NO2ClF2 (P-1)
functional: r2SCAN+D4
density: 2.04 g/cm³

Sr2PI (R-3m)
functional: r2SCAN+rVV10
density: 4.05 g/cm³
energy above competing phases: -75 meV/atom
cohesive energy: 3.90 eV/atom

barium iron molybdate (Ba2FeMoO6) (P4/mmm)
functional: r2SCAN+U
density: 6.57 g/cm³

MgBeSi2N4 (P21)
functional: r2SCAN
density: 3.19 g/cm³
cohesive energy: 5.58 eV/atom

CsCuUTe3 (Cmcm)
functional: r2SCAN+rVV10
density: 6.52 g/cm³
energy above competing phases: -66 meV/atom
cohesive energy: 4.04 eV/atom

Mg2ZrBr6 (P3m1)
functional: r2SCAN+rVV10
density: 4.44 g/cm³
energy above competing phases: 20 meV/atom
cohesive energy: 3.68 eV/atom

Ca4Bi2Te3Br2 (P-3m1)
functional: r2SCAN+rVV10
density: 4.99 g/cm³
energy above competing phases: 33 meV/atom
cohesive energy: 3.85 eV/atom

IrPSe (Pmn21)
functional: r2SCAN
density: 9.80 g/cm³
energy above competing phases: 48 meV/atom
cohesive energy: 5.06 eV/atom
experiment: IrPSe (pyrite-type derivative): density 10.3 g/cm³ (298 K, ordered, X-ray density)